Simulation summary

r2SCAN+rVV10 predicts that Tl$_3$RbCl$_4$ in Cmmm, #65 has a volume of 33 Å^3/atom.